{"formula": "DyCuW₂O₈", "sg": "P1̄, triclinic", "xc": "r2SCAN + spin-orbit coupling", "remark": "The undoped crystal's own electrons and holes change the coefficient by 10 μV/K or more up to 10¹⁸ per cm³ at 900 K, and the second set's often at heavier doping and lower temperature too. Those values hang on the gap, and on giving electrons and holes the same relaxation time. r2SCAN usually makes a gap too narrow. In the DFT code and without spin-orbit coupling, HSE06 gives these bands a gap of 2.37 eV", "undoped Seebeck coefficient with scattering by density of states (600 K) [μV/K]": -776, "undoped Seebeck coefficient with scattering by density of states (900 K) [μV/K]": -565}
{"formula": "Sr2CdAs2", "sg": "Cmc21", "xc": "r2SCAN + spin-orbit coupling", "remark": "The undoped crystal's own electrons and holes change the coefficient by 10 μV/K or more up to 10¹⁸ per cm³ at 900 K, and the second set's often at heavier doping and lower temperature too. Those values hang on the gap, and on giving electrons and holes the same relaxation time. r2SCAN usually makes a gap too narrow. HSE06 gives these bands a gap of 1.19 eV", "undoped Seebeck coefficient with scattering by density of states (600 K) [μV/K]": -807, "undoped Seebeck coefficient with scattering by density of states (900 K) [μV/K]": -547}
{"formula": "ordered Mg₀.₅Cd₀.₅Te₀.₅Se₀.₅", "sg": "I2₁2₁2₁, orthorhombic", "xc": "r2SCAN + spin-orbit coupling", "undoped Seebeck coefficient with scattering by density of states (900 K) [μV/K]": -919}
{"formula": "ordered In₀.₇₅Al₀.₂₅Sb", "sg": "I4̄2m, tetragonal", "xc": "HSE06 + spin-orbit coupling", "undoped Seebeck coefficient with scattering by density of states (600 K) [μV/K]": -524, "undoped Seebeck coefficient with scattering by density of states (900 K) [μV/K]": -346}
{"formula": "CuNb₃O₈", "sg": "P2₁/c, monoclinic", "xc": "HSE06 + spin-orbit coupling", "undoped Seebeck coefficient with scattering by density of states (900 K) [μV/K]": -646}
{"formula": "Hf2ZrNi4Sb4", "sg": "I-42m", "xc": "r2SCAN + spin-orbit coupling", "remark": "The undoped crystal's own electrons and holes change the coefficient by 10 μV/K or more up to 10¹⁸ per cm³ at 600 K and up to 10¹⁹ at 900 K, and the second set's often at heavier doping and lower temperature too. Those values, of which some even have their sign reversed, hang on the gap, and on giving electrons and holes the same relaxation time. HSE06 gives these bands a gap of 0.87 eV", "undoped Seebeck coefficient with scattering by density of states (600 K) [μV/K]": -337, "undoped Seebeck coefficient with scattering by density of states (900 K) [μV/K]": -290}
{"formula": "Ag₂CdGeS₄", "sg": "I4̄2m, tetragonal", "xc": "HSE06 + spin-orbit coupling", "undoped Seebeck coefficient with scattering by density of states (900 K) [μV/K]": -892}
{"formula": "AgIn5Se4S4", "sg": "P-42m", "xc": "r2SCAN + spin-orbit coupling", "remark": "The undoped crystal's own electrons and holes change the coefficient by 10 μV/K or more up to 10¹⁸ per cm³ at 600 K and up to 10¹⁹ at 900 K, and the second set's often at heavier doping and lower temperature too. Those values, of which some even have their sign reversed, hang on the gap, and on giving electrons and holes the same relaxation time. r2SCAN usually makes a gap too narrow. HSE06 gives these bands a gap of 1.21 eV", "undoped Seebeck coefficient with scattering by density of states (600 K) [μV/K]": -513, "undoped Seebeck coefficient with scattering by density of states (900 K) [μV/K]": -333}
{"formula": "Ba₆Te₂Se₃S", "sg": "C2/m, monoclinic", "xc": "r2SCAN + spin-orbit coupling", "undoped Seebeck coefficient with scattering by density of states (900 K) [μV/K]": -558}
{"formula": "ordered HgSn₀.₅Si₀.₅P₂", "sg": "I4̄, tetragonal", "xc": "HSE06 + spin-orbit coupling", "undoped Seebeck coefficient with scattering by density of states (900 K) [μV/K]": -622}